DFT results

With HSE06, we obtain for ZrO2 (C2/m) a net magnetic moment of 0.00 μB/formula unit.
Calculations on TaTi4VC3 (P3m1, #156) with PBEsol yield a net magnetic moment of 0.34 μB/formula unit.
Calculations on BaZrO2 (P4mm, #99) with r2SCAN yield a net magnetic moment of 0.03 μB/formula unit.
Calculations on Ta5Mo4Co (P4/mmm, #123) with PBEsol yield a net magnetic moment of 0.00 μB/formula unit.
With HSE06, we obtain for Cu2ZnSiSe2S2 (C2, #5) a net magnetic moment of 0.00 μB/formula unit.
Calculations on fluorite-type NbH2 (Fm-3m, #225) with PBE yield a net magnetic moment of 0.00 μB/formula unit.
With r2SCAN, we obtain for Zr2Ta3Si4 (Pnma, #62) a net magnetic moment of 0.00 μB/formula unit.
With r2SCAN, we obtain for HgCd4 (P-3m1, #164) a net magnetic moment of 0.00 μB/formula unit.
With r2SCAN, we obtain for Rb2RhBr2F4 (I4/mmm, #139) a net magnetic moment of 1.00 μB/formula unit.
With r2SCAN, we obtain for PdU2S4 (Fdd2, #43) a net magnetic moment of 4.00 μB/formula unit.
With r2SCAN+rVV10, we obtain for TiSiAs (C2/m, #12) a net magnetic moment of 0.00 μB/formula unit.
With HSE06+D3, we obtain for CsBrF (I4/mmm, #139) a net magnetic moment of 0.00 μB/formula unit.
With AM05+SOC, we obtain for LaCoAs (I41md) a net magnetic moment of 0.29 μB/formula unit.
Calculations on Mn6SiSnC2 (P4/mmm) with rSCAN (remark: another spin order may be lower) yield a net magnetic moment of 13.90 μB/formula unit.
With r2SCAN, we obtain for CsMo3As3 (P63/m) (remark: the magnetic order is undecided) a net magnetic moment of 0.59 μB/formula unit.
Calculations on Zr3CuH4 (P4/mmm, #123) with r2SCAN yield a net magnetic moment of 0.00 μB/formula unit.
Calculations on Ta2WB4 (Imm2, #44) with PBEsol yield a net magnetic moment of 0.00 μB/formula unit.
With r2SCAN, we obtain for Ti4Nb2HgSn (Pmmm, #47) a net magnetic moment of 0.00 μB/formula unit.
With LDA, we obtain for ZrCoNiSi2 (I-4m2, #119) a net magnetic moment of 0.37 μB/formula unit.
With HSEsol, we obtain for InGaSnCl6 (Pna21, #33) a net magnetic moment of 0.00 μB/formula unit.
Calculations on SmTbMn2O6 (Pmn21, #31) with r2SCAN+U+rVV10 (remark: 4f moments left out) yield a net magnetic moment of 8.0 μB/formula unit.
With r2SCAN, we obtain for Ti2NbMo2Cu3 (P4/mmm) a net magnetic moment of 0.00 μB/formula unit.
Calculations on ScFeIrRh (F-43m) with BLYP yield a net magnetic moment of 4.33 μB/formula unit.
Calculations on La4MgIn (C2/m, #12) with r2SCAN yield a net magnetic moment of 0.11 μB/formula unit.